compound; symmetry; system; functional; result
MoPt12W2; I4/m; -; r²SCAN; enthalpy of formation -0.28 eV/atom
Hf2N2S; I4/mmm; -; PET-OMAD-S (machine-learned potential); "C44 8.19 GPa; Poisson's ratio (Hill) 0.403"
N2SU2; P-3m1; -; GGA-PBEsol; min. optical phonon freq. at Γ (imag. as negative) 108.0 cm⁻¹
ordered Cs0.5Na0.5AgCl2; I222; -; r²SCAN+rVV10; "Ag–Cl nearest-neighbor distance 2.41 Å; Na–Cl nearest-neighbor distance 2.66 Å; Cs–Cl nearest-neighbor distance 3.40 Å"
HfVO4; C2/m; -; GGA-PBEsol; enthalpy of formation -2.99 eV/atom
Cr2Na3PuS6; C2/m; -; r²SCAN; "EFG V_zz (Cr) -0.36 ×10²¹ V/m²; EFG asymmetry parameter η at the Cr site 0.48; unsigned quadrupole coupling constant (QCC) of Cr 1.29 MHz; highest-frequency Cr NQR line 0.671 MHz"
δ-AuSn; P63/mmc; +2.4% biaxial strain in the (0001) plane; vdW-DF; min. optical phonon freq. at Γ (imag. as negative) 41.59 cm⁻¹
C6H10Cl4N4Sn; P-1; -; r²SCAN+rVV10; volume 13.2 A^3/atom